Computed values

compound & space group & method & principal EFG component V$_{zz}$ at Al [10²¹ V/m²] & asymmetry parameter of the electric field gradient at the aluminum site & ν$_{NQR}$ of the highest-frequency ²⁷Al line [MHz] & ²⁷Al quadrupolar coupling constant [MHz] \\
\hline
CsAlSi & P63/mmc & r2SCAN+rVV10 & 5.12 & 0.00 & 5.44 & 18.15 \\